Calculated properties

the study of doping limits (r2SCAN, against HSE06's band edges) run on Sn3GeO8 [P-421m] finished: n-type doping limit below the conduction band minimum = -2.09 eV